First-principles data

Within r2SCAN with HSE06 band edges, O replacing N in LaMg2NbN4 (space group Pmn21) (Wyckoff site 4b, x = 0.22, y = 0.66, z = 0.61) (remark: further charges may be stable) is found to have an emission width at 300 K (hole capture at charge 0) of 0.56 eV.
Ta replacing Hf in hafnium(IV) oxide (space group Pca21) was studied in r2SCAN with HSE06 band edges (remark: further charges may be stable), where its emission width at 300 K (hole capture at charge 0) equals 0.65 eV.
V3CrAl2C2 (space group P3m1) was studied in DFT-r2SCAN, where its log moment slope with log volume equals 3.41 and its hydrostatic bulk modulus equals 172 GPa.
A sheet of PbAt2 (bilayer, parallel stacking, At over Pb) was studied in PBEsol+SOC, where its ionization energy equals 5.14 eV.
Within r2SCAN+rVV10 with HSE06 band edges, Sb(0001) on Fe2O3(0001) (remark: this method failed a lab check: a barrier's change between two metals on one substrate) is found to have an electron barrier of 1.58 eV and a hole barrier of 1.86 eV.
Within r2SCAN+rVV10 with HSE06 band edges, Re replacing Mo in WMoS4 (space group P-3m1) is found to have a transition level above valence band (+1/0) of 0.89 eV, a transition level below conduction band (+1/0) of 0.45 eV, a transition level above valence band (0/-1) of 1.33 eV and a transition level below conduction band (0/-1) of 0.01 eV.
HfZrTiNi2Pd2As4 (space group Pm) was studied in DFT-r2SCAN, where its quadrupole coupling size (Zr) equals 23.6 MHz, its highest NQR line (Zr) equals 6.45 MHz, its field gradient Vzz (Ti) equals -0.89 ×10²¹ V/m², its field gradient's asymmetry (Ti) equals 0.91, its quadrupole coupling size (Ti) equals 5.30 MHz and its highest NQR line (Ti) equals 1.03 MHz.
Within DFT-r2SCAN, Ba2Pd3Si5 (space group Ibam) is found to have an absorption of a small sphere in water (400 to 700 nm) of 22 μm²/μm³ and an absorption of a small sphere in water (700 to 1350 nm) of 7.4 μm²/μm³.
Within DFT-PBEsol, BeHgZnTe3 (space group Imm2) is found to have a mean electron mass of 0.08 m_e.
Sr3Al2N4 (space group Pnna) (at 600 K) was studied in DFT-r2SCAN, where its frequency below which heat is carried (50%) equals 82 cm-1 and its frequency below which heat is carried (90%) equals 462 cm-1.
SrHfV2O8 (space group C2/m) was studied in DFT-r2SCAN, where its quadrupole coupling size (Hf) equals 796 MHz, its highest NQR line (Hf) equals 152 MHz, its field gradient Vzz (V) equals 1.68 ×10²¹ V/m², its field gradient's asymmetry (V) equals 0.54, its quadrupole coupling size (V) equals 2.11 MHz and its highest NQR line (V) equals 0.439 MHz.
Mn2RuGaN (space group P4/mmm) was studied in DFT-PBEsol, where its density of states within about 0.2 eV of the Fermi level equals 0.694 states/eV per atom, its spin polarisation near the Fermi level equals -21.58 %, its largest spin moment on one atom equals 1.356 μB, its magnetocrystalline anisotropy (positive for an easy axis) equals 0.005 meV/atom, its magnetocrystalline anisotropy per volume (positive for an easy axis) equals 0.074 MJ/m³ and its orbital moment of the most magnetic element equals 0.018 μB.